Computed values

Crystal, Space group, Method, Result
TiAl, P3̄m1, SCAN, volume of the conventional unit cell 66.44 Å³; number of atoms in the cell 4
Zr₂N₂Te, Immm, PET-OMAD-S (machine-learned potential), volume of the conventional unit cell 192.0 Å³; number of formula units Z 2